When a missing Zr atom in lakargiite (calcium zirconate) is calculated with r2SCAN with HSE06 band edges, the number of unpaired electrons in the +3 charge state is 1, the number of unpaired electrons in the +2 charge state is 0.00, the number of unpaired electrons in the +1 charge state is 1, the number of unpaired electrons in the 0 charge state is 0.00 and the number of unpaired electrons in the -3 charge state is 1.

When Se on As's site in As2SeS2 in P21/c (site 4e at 0.05 0.13 0.28) is calculated with r2SCAN+rVV10 with HSE06 band edges, the number of unpaired electrons in the +1 charge state is 0.00, the number of unpaired electrons in the 0 charge state is 1 and the number of unpaired electrons in the -1 charge state is 0.00.

When interstitial Te in Be4Te3Se in P-4m2 is calculated with r2SCAN with HSE06 band edges (remark: further charges may be stable), the number of unpaired electrons in the +1 charge state is 1, the number of unpaired electrons in the 0 charge state is 0.00 and the number of unpaired electrons in the -2 charge state is 0.00.

When F on O's site in M-type LuTaO4 in C2/c (site 8f at 0.16 0.29 0.66) is calculated with r2SCAN with HSE06 band edges, the number of unpaired electrons in the +1 charge state is 0.00, the number of unpaired electrons in the 0 charge state is 1 and the number of unpaired electrons in the -1 charge state is 0.00.

We ran r2SCAN+rVV10 with HSE06 band edges on a missing La atom in lanthanum diarsenide in P2<sub>1</sub>/c (remark: further charges may be stable) and found that its number of unpaired electrons in the -2 charge state is 1 and its number of unpaired electrons in the -3 charge state is 0.00.

When a missing Sr atom in Sr<sub>4</sub>RhTaO<sub>8</sub> in Cmmm (site 4j at 0 0.15 0.5) is calculated with r2SCAN with HSE06 band edges (remark: further charges may be stable), the number of unpaired electrons in the -1 charge state is 1 and the number of unpaired electrons in the -2 charge state is 0.00.

We ran r2SCAN+rVV10 with HSE06 band edges on a missing Te atom in defect chalcopyrite CdAl<sub>2</sub>Te<sub>4</sub> in I-4 and found that its number of unpaired electrons in the +2 charge state is 0.00, its number of unpaired electrons in the 0 charge state is 0.00, its number of unpaired electrons in the -1 charge state is 1 and its number of unpaired electrons in the -2 charge state is 0.00.

When F on O's site in KC3O4N3 in C2/m (site 8j at 0.19 0.25 0.69) is calculated with r2SCAN with HSE06 band edges (remark: further charges may be stable), the number of unpaired electrons in the +1 charge state is 0.00, the number of unpaired electrons in the 0 charge state is 1 and the number of unpaired electrons in the -1 charge state is 0.00.

When Sb replacing Ge in krieselite (Al<sub>2</sub>GeO<sub>4</sub>F<sub>2</sub>) is calculated with r2SCAN with HSE06 band edges, the number of unpaired electrons in the +1 charge state is 0.00, the number of unpaired electrons in the 0 charge state is 1 and the number of unpaired electrons in the -1 charge state is 0.00.

When Mo replacing As in tilasite (CaMg(AsO<sub>4</sub>)F) is calculated with r2SCAN with HSE06 band edges, the number of unpaired electrons in the +1 charge state is 0.00 and the number of unpaired electrons in the 0 charge state is 1.

We ran r2SCAN with HSE06 band edges on Cl replacing O in tellurium dioxide in Fdd2 and found that its number of unpaired electrons in the +1 charge state is 0.00, its number of unpaired electrons in the 0 charge state is 1 and its number of unpaired electrons in the -1 charge state is 0.00.

When Cd vacancy in HgCd3Cl8 in R-3m is calculated with r2SCAN+rVV10 with HSE06 band edges, the number of unpaired electrons in the +1 charge state is 1, the number of unpaired electrons in the 0 charge state is 0.00, the number of unpaired electrons in the -1 charge state is 1 and the number of unpaired electrons in the -2 charge state is 0.00.